Simulation summary

Crystal  Space group  Functional  Remark  Result
TlAg2MoCl8  P-1  r²SCAN+U+rVV10 shifted to the HSE06 gap  -  computed onset above band gap 0.14 eV; onset of direct absorption at 10 per μm 3.14 eV; direct absorption at 589 nm 1.0 per μm; efficiency of an ideal solar cell 0.5 μm thick by direct absorption 16.4 %
Mg2P2Zn  P3m1  r²SCAN shifted to the HSE06 gap  -  computed onset above band gap 0.70 eV; onset of direct absorption at 10 per μm 2.99 eV; direct absorption at 589 nm 0.00 per μm; efficiency of an ideal solar cell 0.5 μm thick by direct absorption 9.8 %
Pb3Sb8S15  C2/c  r²SCAN+rVV10 shifted to the HSE06 gap  -  computed onset above band gap 0.15 eV; onset of direct absorption at 10 per μm 2.51 eV; direct absorption at 589 nm 0.00 per μm; efficiency of an ideal solar cell 0.5 μm thick by direct absorption 14.8 %
CaF6Ir  C2/m  r²SCAN+rVV10 shifted to the HSE06 gap  -  computed onset above band gap 0.25 eV; onset of direct absorption at 10 per μm 5.30 eV; direct absorption at 589 nm 0.00 per μm; efficiency of an ideal solar cell 0.5 μm thick by direct absorption 7.1 %
Ba3Np2O9Sc  Cm  r²SCAN shifted to the HSE06 gap  -  computed onset above band gap 0.83 eV; onset of direct absorption at 10 per μm 3.38 eV; direct absorption at 589 nm 0.00 per μm; efficiency of an ideal solar cell 0.5 μm thick by direct absorption 1.6 %
Cl6HgPdRb2  I4/mmm  r²SCAN+rVV10 shifted to the HSE06 gap  -  computed onset above band gap 0.30 eV; onset of direct absorption at 10 per μm 2.19 eV; direct absorption at 589 nm 0.00 per μm; efficiency of an ideal solar cell 0.5 μm thick by direct absorption 16.1 %
F6RbRh  R-3  r²SCAN shifted to the HSE06 gap  -  computed onset above band gap 0.04 eV; onset of direct absorption at 10 per μm 2.09 eV; efficiency of an ideal solar cell 0.5 μm thick by direct absorption 7.2 %
Bi2S9Y4  P-3c1  r²SCAN shifted to the HSE06 gap + SOC  -  computed onset above band gap 0.07 eV; onset of direct absorption at 10 per μm 2.57 eV; direct absorption at 589 nm 0.00 per μm; efficiency of an ideal solar cell 0.5 μm thick by direct absorption 17.1 %
Ca2N3U  Immm  r²SCAN shifted to the HSE06 gap  -  computed onset above band gap 0.18 eV; onset of direct absorption at 10 per μm 4.16 eV; direct absorption at 589 nm 0.00 per μm; efficiency of an ideal solar cell 0.5 μm thick by direct absorption 10.0 %
Cs3NaPu2O9  P-3m1  r²SCAN shifted to the HSE06 gap  -  computed onset above band gap 0.09 eV; onset of direct absorption at 10 per μm 3.07 eV; direct absorption at 589 nm 0.00 per μm; efficiency of an ideal solar cell 0.5 μm thick by direct absorption 7.1 %
MoO5Ta  C2/c  r²SCAN+U shifted to the HSE06 gap  -  computed onset above band gap 0.34 eV; onset of direct absorption at 10 per μm 3.05 eV; direct absorption at 589 nm 1.1 per μm; efficiency of an ideal solar cell 0.5 μm thick by direct absorption 18.5 %
BaPt2Se3  P41212  r²SCAN+rVV10 shifted to the HSE06 gap  -  computed onset above band gap 0.38 eV; onset of direct absorption at 10 per μm 2.62 eV; direct absorption at 589 nm 0.38 per μm; efficiency of an ideal solar cell 0.5 μm thick by direct absorption 15.7 %
NbO4Zr  C2/m  r²SCAN shifted to the HSE06 gap  -  computed onset above band gap 0.29 eV; onset of direct absorption at 10 per μm 2.75 eV; direct absorption at 589 nm 3.3 per μm; efficiency of an ideal solar cell 0.5 μm thick by direct absorption 23.5 %
Bi2S3  C2/m  r²SCAN+rVV10 shifted to the HSE06 gap  -  computed onset above band gap 0.12 eV; onset of direct absorption at 10 per μm 2.31 eV; direct absorption at 589 nm 6.0 per μm; efficiency of an ideal solar cell 0.5 μm thick by direct absorption 23.4 %
Li2YPuS4  P2/m  r²SCAN shifted to the HSE06 gap  -  computed onset above band gap 0.22 eV; onset of direct absorption at 10 per μm 2.87 eV; direct absorption at 589 nm 3.1 per μm; efficiency of an ideal solar cell 0.5 μm thick by direct absorption 21.0 %
Li4SmTe8Y3  R-3m  r²SCAN+rVV10 shifted to the HSE06 gap  4f levels left out  computed onset above band gap 1.21 eV; onset of direct absorption at 10 per μm 2.83 eV; direct absorption at 589 nm 0.072 per μm; efficiency of an ideal solar cell 0.5 μm thick by direct absorption 6.0 %